Calculated properties

At the r²SCAN+rVV10 with HSE06 band edges level, the W(100)–HfS₂ monolayer interface (remark: the sheet didn't stay whole; this method failed a lab check: a barrier's change between two contacts, against spectra) shows an electron barrier of 0.409 eV and a hole barrier of 1.64 eV.

According to HSEsol, Li₂ErCuBr₆ (C2, no. 5) (remark: 4f moments left out) has a magnetic moment of 0.00 μB per atom.

According to DFT (r2SCAN), Sc₃ZnN (Pm3̄m, no. 221) has a bulk modulus of 114 GPa.

According to DFT (r2SCAN), a Ba₂SrTi₃O₉(010) slab (Cmm2, no. 35) (top layer half a layer of O, then BaTiO, 2 O and SrTiO) has a tensile surface stress averaged over directions of -0.4 N/m.

According to DD-r²SCANH, Ta2Se5 (Pmmn) (-3% biaxial strain in the (001) plane, other dimensions held) has a calculated band gap of 1.23 eV.

According to HSE06+D3, BaSeSO₆ (R3, no. 146) has a lowest optical phonon at the zone centre (negative if imaginary) of 37.27 cm⁻¹.

According to DFT (r2SCAN), YNi₂Sn (Fm3̄m, no. 225) has a mean Bader charge (Y) of 1.56 e, a mean Bader charge (Ni) of -0.64 e and a mean Bader charge (Sn) of -0.28 e.

According to r²SCAN+rVV10, YTc3Si2 (Amm2) (no spin) has a density of 7.47 g/cm³, a cohesive energy of 6.14 eV/atom and a states at Fermi level of 0.697 per eV per atom.

According to hybrid DFT (HSE06), interstitial H in LiTbSe2 (R-3m) (remark: 4f levels left out) has a transition level above valence band (+1/-1) of 1.41 eV and a transition level below conduction band (+1/-1) of 0.89 eV.

According to DFT (r2SCAN), an Y₂Ni₂In(110) slab (P4/mbm, no. 127) (top layer half a layer of In, then Y) has a surface energy of 1.43 J/m².

At the r²SCAN+rVV10+SOC level, Pb₄SnSe₃Te₂ (R3m, no. 160) (remark: doubtful: it includes the strain energy of another functional's geometry) shows a formation energy of -0.46 eV per atom.

According to r²SCAN+rVV10, NbVSe₄ (P2/m, no. 10) has a states at the Fermi level per eV per atom of its element (Nb 4d) of 0.33, a states at the Fermi level per eV per atom of its element (V 3d) of 0.64 and a states at the Fermi level per eV per atom of its element (Se 4p) of 0.13.

At the r²SCAN with HSE06 band edges level, interstitial V in Zn4V2O9 (P21) (in the growth that favours it most) (remark: further charges may be stable) shows a formation energy with Fermi level at valence band top (charge +5) of -7.21 eV, a formation energy with Fermi level at valence band top (charge +4) of -6.39 eV, a formation energy with Fermi level at valence band top (charge +3) of -4.75 eV, a formation energy with Fermi level at valence band top (charge +2) of -2.33 eV and a formation energy with Fermi level at valence band top (charge +1) of 0.29 eV.

According to r²SCAN+U, Sr₂NiSbO₆ (I4/m, no. 87) has an elastic constant (C11) of 259 GPa, an elastic constant (C12) of 81.2 GPa, an elastic constant (C13) of 104 GPa, an elastic constant (C33) of 191 GPa, an elastic constant (C44) of 62.6 GPa and an elastic constant (C66) of 96.1 GPa.

At the r²SCAN+U level, Ti(SO₃)₂ (P2₁/c, no. 14) (T = 300 K) shows a frequency below which heat is carried in 100 nm grains (90%) of 391 cm-1.

At the hybrid DFT (HSE06) level, AgNiF₂ (R3̄m, no. 166) shows a calculated band gap of 0.00 eV.